First-principles data

r²SCAN gives TiTa4W3 (space group Pmmm) an unscreened free-carrier plasma energy ħω_p of 5.83 eV, a minimum Drude plasma frequency over polarization directions of 4.73 eV, a lowest volume plasmon energy Ep of 14.76 eV, a plasmonic FOM (−Re ε/Im ε) at 633 nm of 0.15, a solar absorptance of an opaque sample of 36 % and a visible light transmittance of a 10 nm film of 28 %.
r2SCAN+rVV10 predicts that monoclinic Bi2InAg2 (space group P2_1/m, #11) has an unscreened free-carrier plasma energy ħω_p of 5.27 eV, a minimum Drude plasma frequency over polarization directions of 4.80 eV, a lowest volume plasmon energy Ep of 10.96 eV, a plasmonic FOM (−Re ε/Im ε) at 633 nm of 0.85, a solar absorptance of an opaque sample of 24 % and a visible light transmittance of a 10 nm film of 16 %.
r²SCAN predicts that orthorhombic AlMg14Si (space group Amm2, #38) has an unscreened free-carrier plasma energy ħω_p of 5.14 eV, a minimum Drude plasma frequency over polarization directions of 4.80 eV, a lowest volume plasmon energy Ep of 11.74 eV, a plasmonic FOM (−Re ε/Im ε) at 633 nm of 2.1, a solar absorptance of an opaque sample of 13 % and a visible light transmittance of a 10 nm film of 19 %.
r²SCAN gives orthorhombic NiNbTi (space group Fmmm, #69) an unscreened free-carrier plasma energy ħω_p of 3.03 eV, a minimum Drude plasma frequency over polarization directions of 2.72 eV, a lowest volume plasmon energy Ep of 9.71 eV, a plasmonic FOM (−Re ε/Im ε) at 633 nm of 0.32, a solar absorptance of an opaque sample of 35 % and a visible light transmittance of a 10 nm film of 18 %.
r²SCAN predicts that tetragonal Mo6W (space group I4/mmm, #139) has an unscreened free-carrier plasma energy ħω_p of 8.01 eV, a minimum Drude plasma frequency over polarization directions of 7.95 eV, a lowest volume plasmon energy Ep of 11.00 eV, a solar absorptance of an opaque sample of 34 %, a visible light transmittance of a 10 nm film of 14 % and a spectral width of the hyperbolic regime of 0.00 eV.
r²SCAN gives monoclinic Sn2Pd8Se (space group C2/m, #12) an unscreened free-carrier plasma energy ħω_p of 4.13 eV, a minimum Drude plasma frequency over polarization directions of 2.58 eV, a plasmonic FOM (−Re ε/Im ε) at 633 nm of 0.30, a solar absorptance of an opaque sample of 40 %, a visible light transmittance of a 10 nm film of 28 % and a spectral width of the hyperbolic regime of 0.00 eV.
r²SCAN gives Pd4BBi (space group C2/c) an unscreened free-carrier plasma energy ħω_p of 4.36 eV, a minimum Drude plasma frequency over polarization directions of 3.85 eV, a plasmonic FOM (−Re ε/Im ε) at 633 nm of 0.31, a solar absorptance of an opaque sample of 37 %, a visible light transmittance of a 10 nm film of 27 % and a spectral width of the hyperbolic regime of 0.00 eV.
r²SCAN gives hexagonal Ga4LaSr (space group P6/mmm, #191) an unscreened free-carrier plasma energy ħω_p of 2.84 eV, a minimum Drude plasma frequency over polarization directions of 1.44 eV, a lowest volume plasmon energy Ep of 12.58 eV, a solar absorptance of an opaque sample of 52 %, a visible light transmittance of a 10 nm film of 32 % and a spectral width of the hyperbolic regime of 0.00 eV.
r²SCAN gives hexagonal Al9PdBa (space group P6_3/mmc, #194) an unscreened free-carrier plasma energy ħω_p of 4.11 eV, a minimum Drude plasma frequency over polarization directions of 3.69 eV, a lowest volume plasmon energy Ep of 13.21 eV, a plasmonic FOM (−Re ε/Im ε) at 633 nm of 0.34, a solar absorptance of an opaque sample of 31 % and a visible light transmittance of a 10 nm film of 12 %.
r²SCAN gives hexagonal MnZr6Se2 (space group P-62m, #189) an unscreened free-carrier plasma energy ħω_p of 2.64 eV, a minimum Drude plasma frequency over polarization directions of 1.85 eV, a lowest volume plasmon energy Ep of 11.73 eV, a solar absorptance of an opaque sample of 41 %, a visible light transmittance of a 10 nm film of 20 % and a spectral width of the hyperbolic regime of 0.00 eV.
r²SCAN predicts that hexagonal Al3RhLa2 (space group P6_3/mmc, #194) has an unscreened free-carrier plasma energy ħω_p of 3.02 eV, a minimum Drude plasma frequency over polarization directions of 2.88 eV, a lowest volume plasmon energy Ep of 13.34 eV, a solar absorptance of an opaque sample of 42 %, a visible light transmittance of a 10 nm film of 18 % and a spectral width of the hyperbolic regime of 0.00 eV.